crystal  symmetry  method  remark  magnetic moment per formula unit [μB]
CeTe3  Cmcm  PBE+D3(BJ)  other calculations of this phase find no net moment  0.68
Ca4NiAu7  #1  r2SCAN meta-GGA  -  0.00
T2-MgAl2C2  -  HSE06+D3  -  0.00
Ti2ReNi2Ga  #164  DFT (PBEsol)  -  0.00
TiCoNiAl  #216  r2SCAN meta-GGA  -  2.00
spinel MgFe2O4  -  PBE+U  not the ground state  10.00
Cs2AgCoCl6  #225  r2SCAN meta-GGA  -  0.00
URuRhZn  #129  r2SCAN meta-GGA  -  1.70
Cr2(SO4)3  #148  LAK  in its own antiferromagnetic order  0.00
FeNiB2  #119  DFT-LDA  another spin order may be lower  0.82
RbCaCl3  #62  r2SCAN meta-GGA  -  0.00
Na4HgSb2  R-3m  r2SCAN+rVV10  -  0.00
CuBr  #194  r2SCAN meta-GGA  -  0.00
SrCrHO2  Pmma  DFT (PBE)  -  0.00
Li2CdZn2SnS6  #81  r2SCAN meta-GGA  -  0.00
Rh2O3  #167  r2SCAN meta-GGA  -  0.00
Cs3KCa2F9  #164  r2SCAN meta-GGA  -  1.00
BaFeSiO4  #62  r2SCAN meta-GGA  -  0.00
Sc2PtAl  Fm-3m  r2SCAN meta-GGA  -  0.00
Hf2N  P-3m1  r2SCAN meta-GGA  -  0.00
Cu2HgZn3Al2Te8  #5  r2SCAN meta-GGA  -  0.00
Cu4ScO8  #82  r2SCAN meta-GGA  -  1.00
InMo3S3  #176  r2SCAN meta-GGA  -  0.00
TaMnPt6  #123  r2SCAN meta-GGA  -  4.97
BeGeF4  #2  r2SCAN+rVV10  -  0.00
NaLiSe  #62  r2SCAN+rVV10  -  0.00
Ca3Au5P4  #166  r2SCAN+rVV10  -  0.00
KLaSiSe4  #4  r2SCAN+rVV10  -  0.00
Sr5P2Cl4  #10  r2SCAN meta-GGA  -  0.00
CsTiV2W8Si22N44  #6  r2SCAN meta-GGA  -  0.00
RuNbO4  #65  DFT (PBE)  -  0.99
Ta3C3SeCl  #166  r2SCAN+rVV10  -  0.00